DFT results

## Bi1 Na1 Zn1 (P4/nmm)
PBEsol results
volume of the unit cell: 152.4 Å³
number of atoms in the cell: 6

## Ti4VGe3 (I4/mcm)
PBEsol results
volume of the unit cell (Z = 4): 481.9 Å³

## Ge (Ia-3)
GFN1-xTB (tight binding) results
volume of the unit cell (16 atoms): 361.1 Å³

## Co2 Fe1 (C2/m)
PBEsol results
volume of the unit cell: 128.2 Å³
number of atoms in the cell: 12

## Cs2KRbIn4O4 (P1)
MACE-MPA-0 (machine-learned potential) results
volume of the unit cell (12 atoms): 340.6 Å³
volume per atom: 28.38 Å³

## Os3 Ti3 V2 (R-3m)
OFR2 results
volume of the unit cell (hexagonal axes, 24 atoms): 340.8 Å³

## L12 Pt3Mn (Pm-3m)
LDA results
volume of the unit cell: 56.58 Å³
number of formula units Z: 1

## Cu1 In1 (P4/mmm)
BEEF-vdW results
volume of the unit cell (Z = 1): 36.97 Å³

## Br5 Ga1 H2 (P1)
r2SCAN+D4 results
volume of the unit cell: 222.1 Å³
number of formula units Z: 1

## Au2 Ca1 Si2 (I4/mmm)
HSE06 results
volume of the unit cell (Z = 2): 189.0 Å³

## A15 Nb3Ir
r2SCAN0 results
volume of the unit cell: 134.9 Å³
number of formula units Z: 2

## TaP (P-6m2)
RPBE results
volume of the unit cell (2 atoms): 32.28 Å³

## Al1 Na1 Se2 (I-42d)
PBEsol results
volume of the unit cell (16 atoms): 412.5 Å³
volume per atom: 25.78 Å³

## Al1 La1 Sn2 (P-3m1)
LDA results
volume of the unit cell (8 atoms): 212.3 Å³

## Na2MnSnBr6 (R3)
HISS results
volume of the unit cell (hexagonal axes): 904.7 Å³
number of atoms in the cell: 30

## Cr1 O6 W1 (P4/nmm)
r2SCAN results
volume of the unit cell: 224.3 Å³
number of formula units Z: 2
volume per atom: 14.02 Å³

## As16 Ba7 Cu1 Fe8 O44 (Amm2)
r2SCAN+U results
volume of the unit cell (152 atoms): 2438 Å³
volume per atom: 16.04 Å³

## Ir1 N1 Ti3 (Pm-3m)
r2SCAN results
volume of the unit cell (5 atoms): 67.25 Å³

## Zr4B2SnGe (P-6m2)
r2SCAN-L results
volume of the unit cell: 148.8 Å³
number of formula units Z: 1

## Ag1 Co1 F6 (P-1)
r2SCAN+U results
volume of the unit cell: 104.9 Å³
number of formula units Z: 1

## pyrite-type silica
PBEsol results
volume of the unit cell (12 atoms): 88.41 Å³
volume per atom: 7.367 Å³

## In1 S1 Ti2 (R3m)
PBEsol results
volume of the unit cell (hexagonal axes): 206.6 Å³
number of formula units Z: 3

## B1 Ga1 P2 (P-4m2)
PBE results
volume of the unit cell (4 atoms): 63.59 Å³

## C4 Ge1 Si3 (Pmm2)
rev-vdW-DF2 results
volume of the unit cell: 113.1 Å³
number of atoms in the cell: 8